Q: What does r²SCAN give for NpIr2Si2 (P4/nmm)?
A: The cell volume V is 168.9 Å³ and the number of formula units Z is 2.

Q: What does PET-OMat-S (machine-learned potential) give for Cd2ZnSe3 (Cc)?
A: The volume of the conventional unit cell is 663.4 Å³ and the number of atoms in the cell is 24.

Q: What does GGA-PBEsol give for CoLa (Cmcm)?
A: The volume of the unit cell (8 atoms) is 168.3 Å³.

Task: estimate the PET-MAD-S 1.6 (machine-learned potential) result for Sn3SeTe2 (P-3m1).
Answer: cell volume V (12 atoms) 369.3 Å³

Q: What does SevenNet-l3i5 (machine-learned potential) give for baddeleyite-type NbNO (P21/c)?
A: The cell volume V is 133.3 Å³ and the number of atoms in the cell is 12.

Task: estimate the r²SCAN result for PdHfSb (Pnma).
Answer: unit cell volume 232.0 Å³ and number of formula units Z 4

Task: estimate the r2SCAN+U result for Na2TlNiO4 (P2/m).
Answer: unit cell volume (8 atoms) 93.84 Å³

Q: What does r²SCAN give for NiLuSiN (P4/nmm)?
A: The volume of the conventional unit cell is 103.8 Å³ and the number of atoms in the cell is 8.

Q: What does HSE06 give for Cu5Ag (P-6m2)?
A: The cell volume (Z = 1) is 78.80 Å³ and the volume per atom is 13.13 Å³.

Q: What does SevenNet-l3i5 (machine-learned potential) give for MoTaN2 (P-3m1)?
A: The volume of the unit cell (4 atoms) is 43.66 Å³.

Q: What does GGA-PBEsol give for CaHfNi10 (P6/mmm)?
A: The cell volume V is 151.1 Å³, the number of atoms in the cell is 12 and the volume per atom is 12.59 Å³.

Task: estimate the r²SCAN result for ScFrO2 (I-42d).
Answer: cell volume (Z = 4) 344.1 Å³ and volume per atom 21.51 Å³

Task: estimate the SevenNet-l3i5 (machine-learned potential) result for LaCaNa3Se4 (P-43m).
Answer: unit-cell volume 295.7 Å³ and number of atoms in the cell 9

Q: What does AM05 give for fcc potassium?
A: The volume of the conventional unit cell (4 atoms) is 296.8 Å³.

Q: What does HSE06 give for RhLaC2 (P41)?
A: The volume of the conventional unit cell (Z = 4) is 239.8 Å³ and the volume per atom is 14.99 Å³.

Q: What does PET-MAD-S 1.6 (machine-learned potential) give for In2Au4SbBi (F222) (remark: doubtful: it relaxed to a cell whose proportions differ from the given one's by over 8%)?
A: The cell volume V (Z = 4) is 754.3 Å³.

Q: What does GGA-PBE give for NiTi2ZrSi4 (Pm)?
A: The unit cell volume (8 atoms) is 119.8 Å³.

Task: estimate the GGA-PBE result for orthorhombic perovskite strontium hafnate (Pnma).
Answer: volume of the unit cell (20 atoms) 277.4 Å³

Task: estimate the AM05 result for ZnYSr (P4/nmm).
Answer: volume of the conventional unit cell (Z = 2) 188.3 Å³ and volume per atom 31.38 Å³

Q: What does r²SCAN give for Sc8N5 (R-3m)?
A: The unit cell volume (hexagonal axes, Z = 3) is 567.8 Å³.

Task: estimate the HSE06 result for AgAuNiBi (P3m1).
Answer: unit-cell volume 77.84 Å³ and number of formula units Z 1

Q: What does HSE06 give for Al3AsTe2 (C2/m)?
A: The unit-cell volume (Z = 2) is 266.8 Å³ and the volume per atom is 22.23 Å³.

Q: What does r2SCAN+rVV10 give for LaRbTe4 (P4/nbm)?
A: The unit cell volume (12 atoms) is 446.6 Å³ and the volume per atom is 37.22 Å³.

Q: What does GGA-PBE give for YLi2RbF6 (P4/n)?
A: The cell volume (20 atoms) is 276.6 Å³.

Q: What does r²SCAN give for MgBa3O (Pm-3m)?
A: The cell volume V is 174.6 Å³ and the number of atoms in the cell is 5.

Task: estimate the r²SCAN result for CoRu2 (P-3m1) (remark: doubtful).
Answer: cell volume V (Z = 1) 38.71 Å³

Task: estimate the r²SCAN result for NiTh2C (Cmcm).
Answer: unit cell volume 322.4 Å³, number of atoms in the cell 16 and volume per atom 20.15 Å³

Task: estimate the PET-OMat-S+D3(BJ) (machine-learned potential) result for MgZnBr4 (P-1).
Answer: cell volume V 155.1 Å³, number of formula units Z 1 and volume per atom 25.86 Å³

Task: estimate the GGA-PBE result for LuCsO2 (P4/nmm).
Answer: volume of the conventional unit cell 173.6 Å³, number of atoms in the cell 8 and volume per atom 21.70 Å³

Task: estimate the r²SCAN result for Li3AsO4 (Pmn21).
Answer: volume of the conventional unit cell (16 atoms) 165.8 Å³

Q: What does r²SCAN give for AuNa2KO2 (I4mm)?
A: The volume of the conventional unit cell is 217.8 Å³, the number of atoms in the cell is 12 and the volume per atom is 18.15 Å³.

Q: What does r2SCAN+D4 give for HgLi2O2 (I4/mmm)?
A: The cell volume is 138.0 Å³ and the number of atoms in the cell is 10.